crystal; symmetry; method; result
Zr2Al; Cmcm; N12; "conventional cell volume 243.6 Å³; number of formula units Z 4"
orthorhombic BeCd3SeTe3; No. 38; AM05+U; cell volume (16 atoms) 475.8 Å³
orthorhombic Ga4O7Ra; No. 62; DFT-r2SCAN; "cell volume V 691.7 Å³; number of atoms in the cell 48; volume per atom 14.41 Å³"
rhombohedral AgLuMgTe3; No. 160; DFT-r2SCAN; "conventional cell volume (hexagonal axes) 535.0 Å³; number of formula units Z 3"
rhombohedral Ge2InSbSe5; No. 160; rVV10; "unit cell volume (hexagonal axes) 716.1 Å³; number of atoms in the cell 27; volume per atom 26.52 Å³"
3C-CSi; No. 216; EDIP (force field); "volume of the conventional unit cell 83.02 Å³; number of atoms in the cell 8; volume per atom 10.38 Å³"
FeCo2Si6; P-3m1; PET-OMat-S (machine-learned potential); unit cell volume (9 atoms) 116.4 Å³
trigonal O8Si3Ti; No. 143; DFT-PBE; "unit cell volume 215.8 Å³; number of formula units Z 1"
ilmenite-type MgGeO3; R-3; HSE06+D3; "unit-cell volume (hexagonal axes) 283.5 Å³; number of formula units Z 6"
orthorhombic S3SbY4; No. 65; rSCAN; "cell volume V 371.5 Å³; number of atoms in the cell 16; volume per atom 23.22 Å³"
tetragonal Cu2O4Si; No. 141; DFT-PBEsol; "unit cell volume 295.3 Å³; number of formula units Z 4"
GeSiO4; Cmmm; PBE+D3; "volume of the conventional unit cell 107.0 Å³; number of formula units Z 2"